DFT results

CaCuMnSe4Zn (I-4, no. 82) by DFT (r2SCAN) → magnetic moment 4.0 μB per formula unit
CdMnV2O6 (Pmma) by PBE+U → magnetic moment 7.0 μB per formula unit
La-In compound La$_{2}$In (#194) by DFT (PBEsol) → magnetic moment 0.00 μB per formula unit
alabandite (manganese sulfide) by DFT (r2SCAN) (remark: not the ground state) → magnetic moment 4.98 μB per formula unit
marcasite-type ruthenium diarsenide (#58) by hybrid DFT (HSE06) → magnetic moment 0.00 μB per formula unit
manganese(II) arsenate (Mn$_{3}$(AsO$_{4}$)$_{2}$) (#14) by r2SCAN+U → magnetic moment 0.00 μB per formula unit
CaIn2TiO6 (R3) by DFT (r2SCAN) → magnetic moment 0.00 μB per formula unit
LiBiO2 (Ibam) by r2SCAN+rVV10 → magnetic moment 0.00 μB per formula unit
platinum copper antimonide PtCuSb (#216) by DFT (r2SCAN) → magnetic moment 0.00 μB per formula unit
sodium nickel fluoride (NaNiF$_{3}$) (#221) by LAK → magnetic moment 0.00 μB per formula unit
manganese nickel germanide MnNiGe (#62) by DFT (PBEsol) → magnetic moment 2.89 μB per formula unit
Y16MnGa15O48 (P-1) by r2SCANh (remark: the magnetic order is undecided) → magnetic moment 4.0 μB per formula unit